Computed values

Cl6InNpTl (P42nm) by r²SCAN+rVV10 → unit cell volume (Z = 2) 632.7 Å³
AlAs3B3N (Pm) by DFT (PBEsol) → unit cell volume 110.8 Å³, number of atoms in the cell 8, volume per atom 13.85 Å³
rock-salt EuS (Fm-3m) by r2SCAN meta-GGA → unit cell volume (8 atoms) 202.6 Å³
Mn2Pd5Zn (Cmmm) by r2SCAN meta-GGA → unit cell volume 234.9 Å³, number of formula units Z 2, volume per atom 14.68 Å³
body-centered tetragonal In by DFT (PBE) → unit cell volume 55.03 Å³, number of atoms in the cell 2
LiBaP3O9·3H2O (P-1) by r²SCAN0 → unit cell volume (Z = 2) 529.9 Å³, volume per atom 11.52 Å³
As2HgS2Sr4 (I4/mmm) by r2SCAN meta-GGA → unit cell volume 552.6 Å³, number of atoms in the cell 18
NiSi2Sr (R3m) by WC → unit cell volume (hexagonal axes, 12 atoms) 228.7 Å³, volume per atom 19.06 Å³
MoSi4W19 (P4mm) by r2SCAN meta-GGA → unit cell volume (24 atoms) 366.5 Å³
LiNbO3-type O3TiZn by r2SCAN meta-GGA → unit cell volume (hexagonal axes, Z = 6) 307.8 Å³, volume per atom 10.26 Å³
N6Nb5Zr (R32) by r2SCAN meta-GGA → unit cell volume (hexagonal axes, 36 atoms) 391.1 Å³
BCePRu2 (Cmcm) by HISS → unit cell volume (20 atoms) 296.1 Å³